DFT results

At the TM level, UCoGa<sub>5</sub> (P4/mmm) shows a density of states within about 0.2 eV of the Fermi level of 0.527 states/eV per atom.
According to r2SCAN meta-GGA, Hf2InN (P63/mmc) (+1% biaxial strain in the (11-20) plane) has a lowest optical phonon at the zone centre (negative if imaginary) of 49.42 cm⁻¹.
According to r2SCAN meta-GGA, Ni<sub>3</sub>Sb (Pm-3m) has a density of 9.82 g/cm³, an energy above competing phases of 40 meV/atom, a cohesive energy of 4.21 eV/atom and a states at Fermi level of 0.83 per eV per atom.
According to PBEsol with spin–orbit coupling, permingeatite (Cu<sub>3</sub>SbSe<sub>4</sub>) has a root mean square Fermi speed of 0.37 ×10⁶ m/s, a states of both spins at Fermi level of 0.30 per eV per atom, an electron phonon coupling lambda of 0.27, a transport electron phonon coupling of 0.27, a phonon energy below which half of the transport coupling lies of 8.8 meV and a phonon energy below which half of the resistivity at 77 K lies of 7.8 meV.
According to r2SCAN meta-GGA, SrLaGaGe (Amm2) has an interband ε2 (0.5 eV) of 16, an interband ε2 (0.75 eV) of 23, an interband ε2 (1 eV) of 17, an interband ε2 (1.25 eV) of 17, an interband ε2 (1.5 eV) of 17 and an interband ε2 (2 eV) of 15.
At the r2SCAN meta-GGA level, BaAl2Ge2O8 (P21/c) shows an electron mass (at 21° from a) of 0.48 m_e and an electron mass (across that direction) of 0.46 m_e.
According to optB88-vdW, indium-site cadmium (4-fold site) in MgLa<sub>2</sub>Zn<sub>4</sub>In<sub>3</sub> (C222) (1/9 substitution) has a density of states within about 0.4 eV of the Fermi level of 0.448 states/eV per atom.
At the r2SCAN with HSE06 band edges level, zirconium on the titanium site in PZT 50/50 (P4mm) (under the most favorable growth conditions for the defect) (remark: further charges may be stable) shows a formation energy with Fermi level at valence band top (charge +2) of 0.23 eV and a formation energy with Fermi level at valence band top (charge 0) of 0.30 eV.
According to HISS, Ge<sub>3</sub>S<sub>5</sub>Te (P31m) has a calculated band gap of 1.0 eV.
According to r2SCAN+rVV10, Sr<sub>5</sub>Al<sub>2</sub>Bi<sub>6</sub> (Pbam) has a field gradient Vzz (Al) of 1.39 ×10²¹ V/m², a field gradient's asymmetry (Al) of 0.10, a quadrupole coupling size (Al) of 4.94 MHz and a highest NQR line (Al) of 1.48 MHz.
According to r2SCAN meta-GGA, Y4Ni3Pt (Pmm2) has an electrons per atom (filled shells, Y 4d) of 2.1, a band centre from the Fermi level (filled shells, Y 4d) of -2.14 eV, an electrons per atom (filled shells, Ni 3d) of 8.9, a band centre from the Fermi level (filled shells, Ni 3d) of -1.73 eV, an electrons per atom (filled shells, Pt 5d) of 9.0 and a band centre from the Fermi level (filled shells, Pt 5d) of -3.80 eV.
According to r2SCAN meta-GGA, Ag<sub>3</sub>SbI<sub>2</sub>F<sub>6</sub> (C2/m) has a field gradient Vzz (Sb) of 1.76 ×10²¹ V/m², a field gradient's asymmetry (Sb) of 0.08, a quadrupole coupling size (Sb) of 23.1 MHz, a highest NQR line (Sb) of 6.93 MHz, a field gradient Vzz (I) of 20.9 ×10²¹ V/m² and a field gradient's asymmetry (I) of 0.57.
At the r2SCAN meta-GGA level, MnAu8Zn5 (I-4) shows a states at the Fermi level per eV per atom of its element (Mn 3d) of 0.33, a states at the Fermi level per eV per atom of its element (Au 5d) of 0.055 and a states at the Fermi level per eV per atom of its element (Zn 3d) of 0.006.
According to r2SCAN+U, MgCo<sub>2</sub>SbO<sub>6</sub> (R3) has an elastic constant (C11) of 332 GPa, an elastic constant (C12) of 131 GPa, an elastic constant (C13) of 105 GPa, an elastic constant (C33) of 262 GPa, an elastic constant (C44) of 69.5 GPa and an elastic constant (C14) of 7.7 GPa.
According to r2SCAN with spin–orbit coupling, electron transport in cesium cyclopentadienide (Pnma) has a Seebeck coefficient at 300 K (doping 1e+18 per cm³) of -567 μV/K, a Seebeck coefficient at 300 K (doping 1e+19 per cm³) of -370 μV/K, a Seebeck coefficient at 300 K (doping 1e+20 per cm³) of -186 μV/K and a Seebeck coefficient at 300 K (doping 1e+21 per cm³) of -63 μV/K.
At the r2SCAN meta-GGA level, SrCaZnAsP (Cmc2<sub>1</sub>) shows an elastic constant (C44) of 32.3 GPa, an elastic constant (C55) of 40.9 GPa and an elastic constant (C66) of 46.1 GPa.